DFT results

ThCr2Si2-type BaRh2As2 was studied in PET-OMAD-S (machine-learned potential), where its conventional cell volume equals 207.5 Å³, its number of formula units Z equals 2 and its volume per atom equals 20.75 Å³.

Within r²SCAN+rVV10, Re2RuZn2P3 in P3m1 is found to have a conventional cell volume (8 atoms) of 118.2 Å³.

In2TeSe2 in R-3m was studied in r²SCAN+rVV10, where its conventional cell volume (hexagonal axes, Z = 3) equals 406.9 Å³.

BiCu2AsS4 in Pmn21 was studied in r²SCAN+D4, where its conventional cell volume (16 atoms) equals 323.5 Å³.

ReRuP in Pnma was studied in r2SCAN meta-GGA, where its conventional cell volume (12 atoms) equals 158.6 Å³.

Within MACE-MPA-0 (machine-learned potential), Sc2TaNbO8 in P2 is found to have a conventional cell volume of 144.2 Å³ and a number of formula units Z of 1.

CdCl2-type nickel iodide was studied in OFR2, where its conventional cell volume (hexagonal axes) equals 262.5 Å³ and its number of atoms in the cell equals 9.

Within MACE-MPA-0 (machine-learned potential), ZnNb2Se6 in P42/mnm is found to have a conventional cell volume of 428.4 Å³, a number of formula units Z of 2 and a volume per atom of 23.80 Å³.

Within MEAM (force field), Mn13Fe3 in Amm2 is found to have a conventional cell volume (Z = 2) of 395.3 Å³.

CaCrCl6 in R-3 was studied in DFT (PBEsol), where its conventional cell volume (hexagonal axes) equals 554.0 Å³ and its number of formula units Z equals 3.

Cs2SnCl3I3 in Fmm2 was studied in DFT (PBE), where its conventional cell volume (36 atoms) equals 1534 Å³.

MgGa2SiAs4 in I-42m was studied in r²SCAN+rVV10, where its conventional cell volume equals 366.2 Å³, its number of atoms in the cell equals 16 and its volume per atom equals 22.89 Å³.

Within r2SCAN meta-GGA, HfZr2N3 in I4/mmm is found to have a conventional cell volume (Z = 2) of 143.0 Å³.

Within r²SCAN+rVV10, Na2AlIO6 in R3 is found to have a conventional cell volume (hexagonal axes) of 347.4 Å³ and a number of formula units Z of 3.

Within DFT (PBE), ordered Zr1.5Ti0.5O3Te in Pm is found to have a conventional cell volume of 207.2 Å³ and a number of atoms in the cell of 12.

Within r2SCAN meta-GGA, AuSi4 in Ccce is found to have a conventional cell volume of 325.0 Å³, a number of formula units Z of 4 and a volume per atom of 16.25 Å³.

Sr4Cu4SOSe2F4 in I4mm was studied in SevenNet-l3i5 (machine-learned potential), where its conventional cell volume equals 550.3 Å³ and its number of atoms in the cell equals 32.

Within GFN1-xTB (tight binding), wurtzite gallium phosphide in P63mc is found to have a conventional cell volume (4 atoms) of 90.19 Å³.

gamma-MgH2 in Pbcn was studied in DFT-LDA, where its conventional cell volume equals 113.6 Å³, its number of atoms in the cell equals 12 and its volume per atom equals 9.467 Å³.

ordered MnPS1.5Se1.5 in Cm was studied in rev-vdW-DF2, where its conventional cell volume (20 atoms) equals 432.2 Å³ and its volume per atom equals 21.61 Å³.

Within DFT (PBEsol), Cd3Hg2Te5 in I-4m2 is found to have a conventional cell volume (20 atoms) of 686.3 Å³.

Within DFT (PBE), NaSrSb in P-62m is found to have a conventional cell volume (Z = 3) of 291.2 Å³ and a volume per atom of 32.35 Å³.

Within r2SCAN meta-GGA, Pd4Ag2Au3 in Immm is found to have a conventional cell volume of 293.0 Å³, a number of atoms in the cell of 18 and a volume per atom of 16.28 Å³.

Within optB88-vdW, α-arsenic telluride in C2/m is found to have a conventional cell volume of 597.0 Å³ and a number of formula units Z of 4.

Within r2SCAN meta-GGA, Ni2Cu49Ge6 in R-3 is found to have a conventional cell volume (hexagonal axes, 171 atoms) of 2008 Å³ and a volume per atom of 11.74 Å³.

cubic boron arsenide in F-43m was studied in DFT-LDA, where its conventional cell volume (8 atoms) equals 106.3 Å³ and its volume per atom equals 13.28 Å³.

Within r2SCAN meta-GGA, chalcopyrite zinc germanium nitride is found to have a conventional cell volume (Z = 4) of 181.8 Å³.

Ti2NbIr in P42/mmc was studied in r2SCAN meta-GGA, where its conventional cell volume equals 129.1 Å³ and its number of formula units Z equals 2.

Zr6AlGe in Cm was studied in r2SCAN meta-GGA, where its conventional cell volume equals 3371 Å³ and its number of formula units Z equals 20.

Ta2V4C3N3 in P3m1 was studied in HSE06 hybrid DFT, where its conventional cell volume equals 111.5 Å³ and its number of atoms in the cell equals 12.

Fe3O3(AsO4) in R3m was studied in r²SCAN+U, where its conventional cell volume (hexagonal axes, Z = 3) equals 400.3 Å³ and its volume per atom equals 12.13 Å³.

Within BLYP, stishovite (silica) in P42/mnm is found to have a conventional cell volume of 49.43 Å³ and a number of atoms in the cell of 6.